Calculated properties

With DFT-r2SCAN, we obtain for Ti7B12 (Immm, No. 71) a magnetic moment of 0.00 μ_B/atom.
Calculations on Sc4Si3 (I-43d, No. 220) with DFT-r2SCAN yield a volume-normalised absorption cross-section of a small spherical particle in water over 400–700 nm of 16 μm²/μm³ and a volume-normalised absorption cross-section of a small spherical particle in water over 700–1350 nm of 4.9 μm²/μm³.
Calculations on KHTeO3 (P21/c, No. 14) with r²SCAN+rVV10 yield a magnetic moment of 0.00 μ_B/atom.
Calculations on Mo6AlGe (Pm-3) with DFT-r2SCAN yield an intraband plasma frequency Ω_p of 5.1 eV, a root-mean-square Fermi velocity of 0.53 ×10⁶ m/s, a spin-summed density of states at the Fermi energy of 0.52 per eV per atom, an Eliashberg coupling constant λ of 0.48, a transport electron-phonon coupling constant of 0.47 and a λ_tr-weighted median phonon energy of 23 meV.
With DFT-r2SCAN, we obtain for Ga2BNP2 (Cm, No. 8) a calculated bandgap of 0.54 eV.
Calculations on RbPbLaCl6 (P-31c) with r²SCAN+rVV10 yield a Cl quadrupolar coupling constant C_Q (absolute value) of 7.34 MHz and a highest ν_NQR(Cl) of 4.21 MHz.
With DFT-r2SCAN, we obtain for the (0001) surface of RbK2TbV2O8 (P-3m1) (remark: 4f levels left out) a valence band maximum below the vacuum level of 6.18 eV.
With DFT-r2SCAN, we obtain for CaIr3Si2 (Imma, No. 74) an imaginary dielectric function ε_2 (interband only) at 0.5 eV of 40, an imaginary dielectric function ε_2 (interband only) at 0.75 eV of 25, an imaginary dielectric function ε_2 (interband only) at 1 eV of 33, an imaginary dielectric function ε_2 (interband only) at 1.25 eV of 22, an imaginary dielectric function ε_2 (interband only) at 1.5 eV of 17 and an imaginary dielectric function ε_2 (interband only) at 2 eV of 10.
With PET-OMAD-S+D3(BJ) (machine-learned potential), we obtain for SrBaPCl (P3m1, No. 156) a wavenumber of the lowest-lying optical phonon at the Brillouin zone centre (negative if imaginary) of 76.44 cm-1.
Calculations on C6Te2F12 (P21/c, No. 14) with r²SCAN+rVV10 yield a number of electrons in occupied 2p states per F atom of 5.1 and a VBM-referenced center of mass of the occupied F 2p partial DOS of -6.28 eV.
Calculations on Ba3BiN (P63/mmc, No. 194) with r²SCAN+rVV10 yield a mean phonon frequency ⟨ω⟩ for Ba atoms of 81 cm-1, a mean phonon frequency ⟨ω⟩ for Bi atoms of 55 cm-1 and a mean phonon frequency ⟨ω⟩ for N atoms of 301 cm-1.
With DFT-r2SCAN, we obtain for the (010) thortveitite-type indium germanate surface (top layer In, then 2 O) a specific surface energy of 1.24 J m⁻².
Calculations on Cr5Nb2W2O18 (P-421m) with r²SCAN+U (remark: the magnetic order is undecided) yield a maximum on-site magnetic moment of 2.49 Bohr magnetons, a μ_0M of 0.40 T and an energy of the lowest non-ferromagnetic order relative to the ferromagnetic state of -5 meV per magnetic atom.
With PBEsol+DMFT, we obtain for CoNi2InSb (P-6m2, No. 187) (+0.75% uniaxial strain parallel to [1-100]) a largest screened d-shell local moment in the paramagnetic phase of 0.235 Bohr magnetons, a maximum equal-time d-shell moment of 1.350 Bohr magnetons and a mass enhancement m*/m of 1.485.
Calculations on half-Heusler TiFeSb with DFT-r2SCAN yield a Ti 3d PDOS at E_F (states/eV/Ti atom) of 0.40, a Fe 3d PDOS at E_F (states/eV/Fe atom) of 0.65, a Sb 5s PDOS at E_F (states/eV/Sb atom) of 0.004 and a Sb 5p PDOS at E_F (states/eV/Sb atom) of 0.053.
With r²SCAN + SOC, we obtain for n-type carriers in IrSb2 (P21/c, No. 14) (remark: The undoped crystal's own electrons and holes change the coefficient by 10 μV/K or more up to 10¹⁸ per cm³ at 600 K and up to 10²⁰ at 900 K, and the second set's often at heavier doping and lower temperature too. Those values, of which some even have their sign reversed, hang on the gap, and on giving electrons and holes the same relaxation time. HSE06 gives these bands a gap of 0.81 eV) a peak relaxation-time-normalized power factor at 300 K of 25 ×10¹⁰ W/(m K² s), a peak relaxation-time-normalized power factor at 600 K of 56 ×10¹⁰ W/(m K² s) and a peak relaxation-time-normalized power factor at 900 K of 78 ×10¹⁰ W/(m K² s).
With r²SCAN+rVV10, we obtain for Gd2Ni2Sn (Immm, No. 71) a magnetic moment of 2.91 μ_B/atom.
Calculations on PdAlSb (F-43m) with DFT (LDA) yield a formation enthalpy of -0.48 eV atom⁻¹.
Calculations on Ho2O2S (P-3m1) with DFT-r2SCAN yield a dω/dP of the highest-frequency phonon of 3.0 cm-1/GPa, a mode Grüneisen parameter γ of the highest optical phonon of 0.85, a minimum of −∂ln ω_i/∂ln V over modes with ω_i ≥ 50 cm-1 of 0.78 and a bulk modulus (K) of 134 GPa.
Calculations on Pd6BiSb2 (P-62m, No. 189) with DFT-r2SCAN yield a (ρλ)_max (worst transport axis) of 13.7 ×10⁻¹⁶ Ω m².
With r²SCAN+rVV10, we obtain for Cs4Rb3KH8 (R-3m, No. 166) a formation enthalpy of -0.28 eV atom⁻¹.
Calculations on PbInCl3 (R-3, No. 148) with r²SCAN+rVV10 yield a first-neighbor distance r(Pb–Cl) of 2.80 Å and a first-neighbor distance r(In–Cl) of 3.07 Å.
Calculations on Al2MoF9 (P-3m1, No. 164) with r²SCAN+U yield an average Bader charge of Al of 2.66 e, an average Bader charge of Mo of 2.27 e and an average Bader charge of F of -0.84 e.
With DFT-PBEsol, we obtain for germanium replacing arsenic (next to 6 Fe and 3 Mn) in MnFeAs (P-62m, No. 189) (site fraction 1/9) an energy of substitution of 0.03 eV.